Computed values

## Tl3CrNp2Te6 in C2/m
r2SCAN+rVV10 results
modulus of the Cr atomic spin moment with SO coupling: 3.44 μB
modulus of the Np atomic spin moment with SO coupling: 3.63 μB
total spin moment (SOC included): 10.78 μB per formula unit

## Y2Ga2Ge in C2/m
r2SCAN meta-GGA results
spectral reflectance R(λ) at 450 nm: 48 %
spectral reflectance R(λ) at 550 nm: 49 %
spectral reflectance R(λ) at 633 nm: 48 %
spectral reflectance R(λ) at 650 nm: 48 %

## NaAu(CN3S2)2·3H2O in P-1
HSE06 hybrid DFT results
computed band gap: 2.82 eV

## Y2Ni4AlSi3 in P-4m2
r2SCAN meta-GGA results
elastic stiffness constant C11: 245 GPa
elastic stiffness constant C12: 69.1 GPa
elastic stiffness constant C13: 113 GPa
elastic stiffness constant C33: 213 GPa
elastic stiffness constant C44: 85.1 GPa
elastic stiffness constant C66: 57.8 GPa

## Cs2LiYI6 in Fm-3m, +2% [110] uniaxial strain, lateral dimensions fixed
HSE06 hybrid DFT results
remark: doubtful
hole effective mass (harmonic mean over directions): 0.933 m_e

## MgBi2O6 in P42/mnm, (001) plane strained biaxially by +1%
r2SCAN meta-GGA results
atomic volume: 12.9 A^3/atom

## Mg4AgGa3 in Pmma
r2SCAN meta-GGA results
product of resistivity and electron mean free path along the least favourable axis: 12.4 ×10⁻¹⁶ Ω m²

## BaErAgSe3 in Cmcm
r2SCAN+rVV10 results
bulk modulus K: 52 GPa

## Ca4Ru2O9 in P21/c
r2SCAN meta-GGA results
shortest Ru–O bond length: 1.88 Å
shortest Ca–O bond length: 2.23 Å

## C9H9N3O2 in P-1
r2SCAN+rVV10 results
bulk modulus K: 15 GPa

## Mn2Sb3Te(100) in Pm, top layer a half-occupied layer of Mn, then Te
r2SCAN meta-GGA results
vacuum work function: 5.00 eV

## Sr3Bi2 in R-3c
DFT (PBEsol) results
a-axis length: 8.492 Å
lattice parameter c: 21.50 Å
density ρ: 5.052 g/cm³
average distance from each atom to its closest neighbor: 3.288 Å

## C14H12Cl2O2 in P-1
r2SCAN+rVV10 results
atomic volume: 10.0 A^3/atom

## NaMnVO4 in Pnma
r2SCAN+U results
energy above hull (E_hull): 0.0 meV per atom
density ρ: 3.70 g/cm³

## LiCa2AgBr6 in R3
HSE06 hybrid DFT results
a-axis length: 7.184 Å
lattice parameter c: 19.70 Å
density ρ: 3.816 g/cm³
average distance from each atom to its closest neighbor: 2.791 Å
shortest Br nearest-neighbour distance: 2.712 Å
maximum distance from Br to its first-shell neighbors: 3.051 Å

## FrSbF6 in R-3
r2SCAN meta-GGA results
principal EFG component V_zz at the F site: 15.3 ×10²¹ V/m²
asymmetry parameter η of the F EFG tensor: 0.06

## Y2Ni2Al in Immm
r2SCAN meta-GGA results
plasma energy: 3.85 eV
v_F,rms: 4.34 ×10⁵ m/s
electrical resistivity times electron MFP: 15.3 ×10⁻¹⁶ Ω m²
min. plasma freq.: 2.69 eV
max. plasma freq.: 4.87 eV
product of bulk resistivity and mean free path (ρ_0λ) along the optimal axis: 11.0 ×10⁻¹⁶ Ω m²

## CuZnHgBTe4 in I-4
r2SCAN meta-GGA results
softest optical mode frequency at q = 0 (negative if unstable): 38.31 1/cm

## Mo2TiS3Se3 in P3m1
r2SCAN+rVV10 results
stiffness matrix element C33: 43.67 GPa
stiffness matrix element C44: 17.21 GPa
Poisson's ratio (Voigt–Reuss–Hill average): 0.212

## KCr(PO4)F in Pna21
r2SCAN+U results
B/G: 1.52
longitudinal elastic wave velocity (v_l): 7.15 km/s
transverse sound velocity: 4.23 km/s
mean sound velocity v_m: 4.69 km/s
Debye temp.: 589 K
minimal lattice thermal conductivity (k_min): 1.5 W m-1 K-1

## TiNbGa in P63/mmc
r2SCAN meta-GGA results
density ρ: 7.17 g/cm³
decomposition energy (negative if stable): -35 meV per atom
energy of cohesion: 5.12 eV/atom
Fermi-level density of states: 0.40 per eV per atom

## K2NaHTe in P4/mmm
r2SCAN+rVV10 results
electron effective mass m_n* (density of states): 0.43 m_e
effective density of states at the conduction band edge at 300 K: 7.1e+18 cm^-3
energy separation between the two lowest conduction bands: 1.82 eV
effective mass of holes: 0.99 m_e
effective hole mass for density of states calculations: 1.9 m_e
effective valence band density of states (300 K): 6.7e+19 cm^-3

## BaPdAlSi2 in I-4m2, (100) surface, 8.6 Å film
r2SCAN+rVV10 results
remark: doubtful: it includes the strain energy of another functional's geometry
surface energy: 1.09 J/m^2

## Au2N2C2SO in Pm, with the lattice vectors of Ag2N2C2SO
SevenNet-l3i5+D3(BJ) (machine-learned potential) results
isotropic shear modulus μ (Hill approximation): 3.29 GPa
E_Hill: 9.19 GPa
Poisson's ratio (Voigt–Reuss–Hill average): 0.397